At the r²SCAN level, Mg7Si8O22F2 (Pnnm) shows an electron density-of-states effective mass of 0.48 m_0, an effective density of states at the conduction band edge at 300 K of 8.3e+18 cm⁻³, a spacing of the two lowest CBs of 0.38 eV, a m$_{h}$ of 5.7 m_0, a hole density-of-states effective mass of 5.5 m_0 and an effective density of states for holes at T = 300 K of 3.3e+20 cm⁻³.

According to r²SCAN+rVV10, trigonal LiTbTe$_{2}$ (P$\bar{3}$m1, No. 164) has an electron density-of-states effective mass of 1.4 m_0, an effective density of states at the conduction band edge at 300 K of 4e+19 cm⁻³, a spacing of the two lowest CBs of 2.48 eV, a m$_{h}$ of 0.43 m_0, a hole density-of-states effective mass of 1.3 m_0 and an effective density of states for holes at T = 300 K of 3.8e+19 cm⁻³.